Computed values

Formula, Space group, Theory, Result
NiTi2S4, C2/m, r²SCAN, "single-axis rms displacement u_rms (Ni, 0 K) 0.048 Å; single-axis rms displacement u_rms (Ti, 0 K) 0.046 Å; single-axis rms displacement u_rms (S, 0 K) 0.047 Å"
Ca5 Se6 Sr1, C2/m, r2SCAN+rVV10, "single-axis rms displacement u_rms (Sr, 0 K) 0.042 Å; single-axis rms displacement u_rms (Ca, 0 K) 0.052 Å; single-axis rms displacement u_rms (Se, 0 K) 0.043 Å"
CaMg6ZnO8, P4/mmm, r²SCAN, "single-axis rms displacement u_rms (Ca, 0 K) 0.039 Å; single-axis rms displacement u_rms (Mg, 0 K) 0.049 Å; single-axis rms displacement u_rms (Zn, 0 K) 0.041 Å; single-axis rms displacement u_rms (O, 0 K) 0.054 Å"
Ba3 Hf2 Mn1 O9, P-3m1, r2SCAN+U, "single-axis rms displacement u_rms (Ba, 0 K) 0.034 Å; single-axis rms displacement u_rms (Mn, 0 K) 0.034 Å; single-axis rms displacement u_rms (Hf, 0 K) 0.026 Å; single-axis rms displacement u_rms (O, 0 K) 0.056 Å"
Bi2 In1 K2 Li1, Ibam, r2SCAN+rVV10, "single-axis rms displacement u_rms (K, 0 K) 0.068 Å; single-axis rms displacement u_rms (Li, 0 K) 0.101 Å; single-axis rms displacement u_rms (In, 0 K) 0.043 Å; single-axis rms displacement u_rms (Bi, 0 K) 0.039 Å"
lithium orthoplumbate, Cmcm, r²SCAN, "single-axis rms displacement u_rms (Li, 0 K) 0.078 Å; single-axis rms displacement u_rms (Pb, 0 K) 0.032 Å; single-axis rms displacement u_rms (O, 0 K) 0.058 Å"
Co2 O7 Pt2, Fd-3m, r2SCAN+U, "single-axis rms displacement u_rms (Co, 0 K) 0.042 Å; single-axis rms displacement u_rms (Pt, 0 K) 0.024 Å; single-axis rms displacement u_rms (O, 0 K) 0.054 Å"
Au3 Cs1 S2, P-3m1, r2SCAN+rVV10, "single-axis rms displacement u_rms (Cs, 0 K) 0.052 Å; single-axis rms displacement u_rms (Au, 0 K) 0.044 Å; single-axis rms displacement u_rms (S, 0 K) 0.056 Å"
S5 U2 Zr1, Pnma, r²SCAN, "single-axis rms displacement u_rms (U, 0 K) 0.031 Å; single-axis rms displacement u_rms (Zr, 0 K) 0.037 Å; single-axis rms displacement u_rms (S, 0 K) 0.050 Å"
diiron carbide, Pnnm, r²SCAN, "single-axis rms displacement u_rms (Fe, 0 K) 0.040 Å; single-axis rms displacement u_rms (C, 0 K) 0.054 Å"
B4C, Cm, r²SCAN, "single-axis rms displacement u_rms (B, 0 K) 0.050 Å; single-axis rms displacement u_rms (C, 0 K) 0.047 Å"
BaTaSbO6, P-31c, r²SCAN, "single-axis rms displacement u_rms (Ba, 0 K) 0.040 Å; single-axis rms displacement u_rms (Ta, 0 K) 0.031 Å; single-axis rms displacement u_rms (Sb, 0 K) 0.032 Å; single-axis rms displacement u_rms (O, 0 K) 0.058 Å"
Mg2CoIr5B2, P4/mbm, r²SCAN, "single-axis rms displacement u_rms (Mg, 0 K) 0.054 Å; single-axis rms displacement u_rms (Co, 0 K) 0.038 Å; single-axis rms displacement u_rms (Ir, 0 K) 0.028 Å; single-axis rms displacement u_rms (B, 0 K) 0.057 Å"
Ba3LaScS6, R-3c, r2SCAN+rVV10, "single-axis rms displacement u_rms (Ba, 0 K) 0.039 Å; single-axis rms displacement u_rms (La, 0 K) 0.036 Å; single-axis rms displacement u_rms (Sc, 0 K) 0.046 Å; single-axis rms displacement u_rms (S, 0 K) 0.054 Å"
BaSrMgSbP, Cmc21, r2SCAN+rVV10, "single-axis rms displacement u_rms (Ba, 0 K) 0.042 Å; single-axis rms displacement u_rms (Sr, 0 K) 0.044 Å; single-axis rms displacement u_rms (Mg, 0 K) 0.060 Å; single-axis rms displacement u_rms (Sb, 0 K) 0.039 Å; single-axis rms displacement u_rms (P, 0 K) 0.055 Å"
Ru4 Sc11, Fm-3m, r²SCAN, "single-axis rms displacement u_rms (Sc, 0 K) 0.050 Å; single-axis rms displacement u_rms (Ru, 0 K) 0.042 Å"